Computed values

Q: What does DFT-PBEsol give for HfTaC2 (R-3m)?
A: The volume is 12 Å³/atom.

Q: What does r2SCAN+rVV10 give for WOF4 (I4)?
A: The field gradient Vzz (F) is 7.07 ×10²¹ V/m² and the field gradient's asymmetry (F) is 0.23.

Task: estimate the DFT-r2SCAN result for ZnMoN2 (P63/mmc).
Answer: energy above hull 22 meV/atom, cohesive energy 4.59 eV/atom and density 8.05 g/cm³

Q: What does r2SCAN with HSE06 band edges give for a La-for-Ba substitution (La_Ba) in palmierite-type Ba3(PO4)2 (site at 0 0 0, multiplicity 3, Wyckoff letter a)?
A: The emission width at 300 K (hole capture at charge -3) is 0.69 eV.

Q: What does DFT-r2SCAN give for CrN (P63/mmc)?
A: The mean Bader basin volume (Cr) is 7.8 Å³ and the mean Bader basin volume (N) is 9.8 Å³.

Q: What does DD-r2SCANH with spin-orbit coupling give for lanarkite (Pb2O(SO4))?
A: The theoretical band gap is 5.2 eV.

Q: What does DFT-r2SCAN give for the dilute limit of Cu doping in Cu3Au-type Ni3Pt (remark: it replaces Ni)?
A: The heat of solution at saturation is 0.14 eV and the change of volume is 1.1 Å³ per solute atom.

Q: What does DFT-r2SCAN give for Y3RhIr2In2Sn (Amm2) (remark: metallic, and in good metals electrons carry most of the heat)?
A: The bulk over shear modulus is 3.48, the longitudinal sound speed is 4.11 km/s, the transverse sound speed is 1.87 km/s, the mean sound speed is 2.11 km/s, the Debye temperature is 227 K and the minimum lattice thermal conductivity is 0.57 W/(m K).

Task: estimate the r2SCAN shifted to the HSE06 gap result for Na4CeY3S8 (R-3m).
Answer: refractive index at long wavelengths 2.05, electronic permittivity 4.20, refractive index at 589 nm 2.11, birefringence at long wavelengths 0.093, birefringence at 589 nm 0.106 and Abbe number 25

Task: estimate the r2SCAN with HSE06 band edges result for a Sr-for-Ag substitution (Sr_Ag) in AgBi3O2(PO4)2 (P1) (at the chemical potentials of the host's decomposition phases).
Answer: formation energy with Fermi level at valence band top (charge +1) 0.19 eV, formation energy with Fermi level at valence band top (charge 0) 2.99 eV and formation energy with Fermi level at valence band top (charge -1) 6.32 eV

Q: What does DFT-r2SCAN give for Y4AuGaO (Cmcm)?
A: The field gradient Vzz (Ga) is -0.36 ×10²¹ V/m², the field gradient's asymmetry (Ga) is 0.23, the quadrupole coupling size (Ga) is 1.48 MHz, the highest NQR line (Ga) is 0.747 MHz, the field gradient Vzz (O) is 3.24 ×10²¹ V/m² and the field gradient's asymmetry (O) is 0.03.

Task: estimate the HSE06 + spin-orbit coupling result for CB electrons in BaBi2O5 (Cmcm).
Answer: Seebeck coefficient at 900 K (doping 1e+18 per cm³) -9 μV/K, Seebeck coefficient at 900 K (doping 1e+19 per cm³) -14 μV/K, Seebeck coefficient at 900 K (doping 1e+20 per cm³) -54 μV/K and Seebeck coefficient at 900 K (doping 1e+21 per cm³) -52 μV/K